{"formula": "rhombohedral Zn-Ga-Sn compound Zn₆Ga₁₂Sn", "sg": "R3̄m", "xc": "DFT (r2SCAN)", "ε″ (interband, 3 eV)": 9.4, "ε″ (interband, 5 eV)": 2.3}
{"formula": "tetragonal Ni-Au-Zn compound Ni₅AuZn₄", "sg": "P4/mmm", "xc": "DFT (r2SCAN)", "ε″ (interband, 0.5 eV)": 52, "ε″ (interband, 0.75 eV)": 52, "ε″ (interband, 1 eV)": 32, "ε″ (interband, 1.25 eV)": 25, "ε″ (interband, 1.5 eV)": 20, "ε″ (interband, 2 eV)": 13}
{"formula": "tetragonal Sr-Mg-In compound SrMgIn₆", "sg": "P4/mmm", "xc": "DFT (r2SCAN)", "ε″ (interband, 0.5 eV)": 70, "ε″ (interband, 0.75 eV)": 55, "ε″ (interband, 1 eV)": 42, "ε″ (interband, 1.25 eV)": 41, "ε″ (interband, 1.5 eV)": 37, "ε″ (interband, 2 eV)": 23}
{"formula": "tetragonal Sr₄Au₂O (strontium gold oxide)", "sg": "I4/mmm", "xc": "DFT (r2SCAN)", "ε″ (interband, 3 eV)": 1.2, "ε″ (interband, 5 eV)": 6.3}
{"formula": "tetragonal InSn₃Te₄ (indium tin telluride)", "sg": "P4/mmm", "xc": "r2SCAN+rVV10", "ε″ (interband, 3 eV)": 16, "ε″ (interband, 5 eV)": 2.8}
{"formula": "hexagonal Hf-Pd-Ga compound Hf₆PdGa₂", "sg": "P6̄2m", "xc": "DFT (r2SCAN)", "ε″ (interband, 0.5 eV)": 58, "ε″ (interband, 0.75 eV)": 32, "ε″ (interband, 1 eV)": 22, "ε″ (interband, 1.25 eV)": 17, "ε″ (interband, 1.5 eV)": 19, "ε″ (interband, 2 eV)": 20}
{"formula": "monoclinic Mg-Rh compound Mg₁₃Rh", "sg": "C2/m", "xc": "DFT (r2SCAN)", "ε″ (interband, 3 eV)": 5.9, "ε″ (interband, 5 eV)": 1.4}
{"formula": "Sr2Pt3GaGe4", "sg": "P-4m2", "xc": "DFT (r2SCAN)", "ε″ (interband, 0.5 eV)": 66, "ε″ (interband, 0.75 eV)": 39, "ε″ (interband, 1 eV)": 27, "ε″ (interband, 1.25 eV)": 20, "ε″ (interband, 1.5 eV)": 22, "ε″ (interband, 2 eV)": 16}
{"formula": "orthorhombic Ag1 Ge2 Se2 Te1", "sg": "Cmc2₁", "xc": "r2SCAN+rVV10", "ε″ (interband, 3 eV)": 11, "ε″ (interband, 5 eV)": 10}
{"formula": "mooihoekite Cu₉Fe₉S₁₆", "xc": "DFT (r2SCAN)", "ε″ (interband, 3 eV)": 4.6, "ε″ (interband, 5 eV)": 3.7}
{"formula": "Pd5Zn2In", "sg": "I4/mmm", "xc": "DFT (r2SCAN)", "ε″ (interband, 3 eV)": 8.9, "ε″ (interband, 5 eV)": 5.5}
{"formula": "rhombohedral Pd-Pt-Ag compound Pd₄Pt₂Ag", "sg": "R3̄m", "xc": "DFT (r2SCAN)", "ε″ (interband, 0.5 eV)": 97, "ε″ (interband, 0.75 eV)": 55, "ε″ (interband, 1 eV)": 41, "ε″ (interband, 1.25 eV)": 33, "ε″ (interband, 1.5 eV)": 27, "ε″ (interband, 2 eV)": 17}
{"formula": "tetragonal In-Sn compound In₈Sn", "sg": "I4/mmm", "xc": "DFT (r2SCAN)", "ε″ (interband, 3 eV)": 5.0, "ε″ (interband, 5 eV)": 1.0}
{"formula": "Au2PtAl", "sg": "P4mm", "xc": "DFT (r2SCAN)", "ε″ (interband, 3 eV)": 8.8, "ε″ (interband, 5 eV)": 5.8}
{"formula": "monoclinic Sr₃Ga₄Ge₂ (strontium gallium germanide)", "sg": "C2/m", "xc": "DFT (r2SCAN)", "ε″ (interband, 0.5 eV)": 17, "ε″ (interband, 0.75 eV)": 14, "ε″ (interband, 1 eV)": 14, "ε″ (interband, 1.25 eV)": 10, "ε″ (interband, 1.5 eV)": 8.9, "ε″ (interband, 2 eV)": 16}
{"formula": "SrAsP2", "sg": "C2/m", "xc": "DFT (r2SCAN)", "ε″ (interband, 0.5 eV)": 2.3, "ε″ (interband, 0.75 eV)": 1.5, "ε″ (interband, 1 eV)": 1.7, "ε″ (interband, 1.25 eV)": 3.7, "ε″ (interband, 1.5 eV)": 5.3, "ε″ (interband, 2 eV)": 6.3}